First-principles data

rhombohedral Ca2Pd6Ge [#166] by r²SCAN -> energy above hull 0.0 meV/atom, cohesive energy 4.33 eV/atom, states at Fermi level 0.22 per eV per atom, unenhanced Sommerfeld coefficient 4.68 mJ/(mol K²), density 8.13 g/cm³
monoclinic W2Ga3Al4 [#12] by r²SCAN -> energy above hull 98 meV/atom, cohesive energy 4.37 eV/atom, states at Fermi level 0.25 per eV per atom, unenhanced Sommerfeld coefficient 5.22 mJ/(mol K²), density 8.41 g/cm³, formation energy with spin-orbit coupling -0.040 eV/atom
Sc2NiGe [P21/m] by r²SCAN -> energy above hull 32 meV/atom, cohesive energy 4.89 eV/atom, states at Fermi level 0.17 per eV per atom, unenhanced Sommerfeld coefficient 1.60 mJ/(mol K²), density 5.15 g/cm³
hexagonal ScCoSn [#189] by r²SCAN -> energy above hull 41 meV/atom, cohesive energy 4.44 eV/atom, states at Fermi level 0.40 per eV per atom, unenhanced Sommerfeld coefficient 2.85 mJ/(mol K²), density 7.04 g/cm³, formation energy with spin-orbit coupling -0.434 eV/atom
cubic MgNi2 [#227] by r²SCAN -> energy above hull 5 meV/atom, cohesive energy 3.83 eV/atom, states at Fermi level 0.80 per eV per atom, unenhanced Sommerfeld coefficient 5.67 mJ/(mol K²), density 6.14 g/cm³
Ba2Ag3Sn6 [P-62m] by r²SCAN -> energy above hull 99 meV/atom, cohesive energy 3.23 eV/atom, states at Fermi level 0.37 per eV per atom, unenhanced Sommerfeld coefficient 9.7 mJ/(mol K²), density 6.96 g/cm³, formation energy with spin-orbit coupling -0.303 eV/atom
orthorhombic LuNiSn [#62] by r²SCAN -> energy above hull 0.0 meV/atom, cohesive energy 4.74 eV/atom, states at Fermi level 0.45 per eV per atom, unenhanced Sommerfeld coefficient 3.21 mJ/(mol K²), density 10.16 g/cm³, formation energy with spin-orbit coupling -0.662 eV/atom
monoclinic FrCuCrTe3 [#11] by r2SCAN+rVV10 -> energy above hull 9 meV/atom, states at Fermi level 0.26 per eV per atom, unenhanced Sommerfeld coefficient 3.60 mJ/(mol K²), density 6.36 g/cm³, formation energy with spin-orbit coupling -0.576 eV/atom
YbV(AsO4)2 [C2/m] by r2SCAN+U -> energy above hull 36 meV/atom, states at Fermi level 0.55 per eV per atom, unenhanced Sommerfeld coefficient 15.5 mJ/(mol K²), density 5.48 g/cm³, formation energy with spin-orbit coupling -2.184 eV/atom
monoclinic Ba2AuIn2 [#12] by r²SCAN -> energy above hull 86 meV/atom, cohesive energy 3.08 eV/atom, states at Fermi level 0.75 per eV per atom, unenhanced Sommerfeld coefficient 8.90 mJ/(mol K²), density 6.80 g/cm³, formation energy with spin-orbit coupling -0.631 eV/atom
orthorhombic Sc6AgGa5 [#65] by r²SCAN -> energy above hull 34 meV/atom, cohesive energy 4.03 eV/atom, states at Fermi level 0.52 per eV per atom, unenhanced Sommerfeld coefficient 14.6 mJ/(mol K²), density 5.31 g/cm³
CrV2Se2S4 [Pc] by r2SCAN+rVV10 -> energy above hull 119 meV/atom, cohesive energy 4.33 eV/atom, states at Fermi level 0.23 per eV per atom, unenhanced Sommerfeld coefficient 4.86 mJ/(mol K²), density 4.44 g/cm³